Al2GeSe3Br2 (P-3m1), element: Se
functional: DFT (r2SCAN)
mean screening shift of Se 3d5/2: 0.73 eV